crystal & space group & system & theory & remark & result \\
\hline
NdCo2B2 & P21/c & - & DFT (r2SCAN) & - & average volume of neodymium atoms by Bader partitioning 17.8 Å3; average volume of cobalt atoms by Bader partitioning 12.3 Å3; average volume of boron atoms by Bader partitioning 10.0 Å3 \\
Mg$_3$Ag$_3$Zn$_2$ & Immm & - & DFT (r2SCAN) & - & ħω_p 7.76 eV; RMS Fermi velocity 13.0 ×10⁵ m/s; figure of merit ρ$_{0λ}$ 10.9 ×10⁻¹⁶ Ω m²; minimum plasma energy ħω_p 7.46 eV; ω$_p$,max 8.17 eV; ρλ product along the best axis 9.95 ×10⁻¹⁶ Ω m² \\
C$_{14}$H$_{15}$FeNO$_2$ & P2$_1$ & - & r²SCAN+rVV10 & - & electron effective mass for density of states calculations 6.9 m_0; effective density of states in the conduction band at 300 K 4.5e+20 cm^-3; energy separation to the next conduction band 0.00 eV; hole DOS mass m$_{dh}$ 25 m_0; effective density of states in the valence band at 300 K 3.1e+21 cm^-3; splitting of the top two valence bands 0.00 eV \\
La$_3$UO$_7$ & Cmcm & - & r²SCAN+U & - & average volume per atom 16.3 Å3/atom \\
MnCoZrSi$_2$ & I$\bar{4}$m2 & - & SOGGA & - & electronic density of states near the Fermi level (within about 0.2 eV) 0.964 states/eV per atom; spin polarization near E$_F$ -53.20 %; largest atomic spin magnetic moment 1.579 μ_B \\
TiRuGe & Pnma & - & DFT (r2SCAN) & - & mass density 8.10 g cm⁻³; atomization energy per atom 5.59 eV per atom; electronic DOS g(E$_F$) 0.216 per eV per atom \\
ScIrGe & Pnma & (101) surface & DFT (r2SCAN) & - & r²SCAN adsorption energy E$_{ads}$ of molecularly adsorbed H$_2$ -0.23 eV \\
SrTiO3 & I4/mcm & Zr migration by the interstitial mechanism, tetragonal, charge +4 & DFT (r2SCAN) & - & E$_{mig}$ for 3D diffusion 2.79 eV \\
InAl$_2$NAs$_2$ & P3m1 & - & DFT (r2SCAN) & - & average volume per atom 20.1 Å3/atom \\
YPtGa$_3$ & I4mm & - & DFT (r2SCAN) & - & occupation n_4d per Y atom 2.0; centre of gravity of the occupied Y 4d states with respect to the Fermi energy -2.47 eV; occupation n_5d per Pt atom 8.9; centre of gravity of the occupied Pt 5d states with respect to the Fermi energy -3.84 eV; occupation n_4s per Ga atom 1.0; centre of gravity of the occupied Ga 4s states with respect to the Fermi energy -6.88 eV \\
CaYCuTe$_3$ & P2$_1$/m & - & r²SCAN + SOC & The undoped crystal's own electrons and holes change the coefficient by 10 μV/K or more up to 10¹⁸ per cm³ at 600 K and up to 10¹⁹ at 900 K, and the second set's often at heavier doping and lower temperature too. Those values, of which some even have their sign reversed, hang on the gap, and on giving electrons and holes the same relaxation time. r2SCAN usually makes a gap too narrow. HSE06 gives these bands a gap of 0.92 eV & Seebeck coeff. (intrinsic, 3rd most conductive direction, 300 K) 791 μV/K; Seebeck coeff. (intrinsic, 3rd most conductive direction, 600 K) 526 μV/K; Seebeck coeff. (intrinsic, 3rd most conductive direction, 900 K) 454 μV/K \\
type III KGdP$_4$O$_{12}$ & - & - & DFT (r2SCAN) & - & 44 component of the elastic stiffness tensor in Voigt notation 30.6 GPa; 55 component of the elastic stiffness tensor in Voigt notation 52.8 GPa; 66 component of the elastic stiffness tensor in Voigt notation 42.1 GPa; 15 component of the elastic stiffness tensor in Voigt notation -7.9 GPa; 25 component of the elastic stiffness tensor in Voigt notation -12.5 GPa; 35 component of the elastic stiffness tensor in Voigt notation 1.7 GPa \\
Fr2BaNb2O7 & C2/m & - & r²SCAN + SOC & - & spin splitting of the valence band 0.00 meV; valence-band spin-splitting coefficient α 0.00 eV Å; spin-orbit-induced spin splitting in the conduction band 0.00 meV; coefficient α of the linear-in-k spin splitting in the conduction band 0.00 eV Å \\
nickel containing dissolved tin at 450 kelvin & - & - & DFT (r2SCAN) & - & ΔG$_{seg}$ at grain boundaries -0.736 eV; segregation energy at the most favorable site -1.01 eV; volume misfit of the solute atom 8.63 Å3 \\
Co$_2$AuCu & P4/mmm & - & PET-OMat-S (machine-learned potential) & without LO-TO splitting & ω$_{max}$(Γ) 226 cm⁻¹ \\
Au$_4$AgSn$_3$ & Pmm2 & - & hybrid DFT (HSE06) & without LO-TO splitting & ω$_{max}$(Γ) 169 cm⁻¹ \\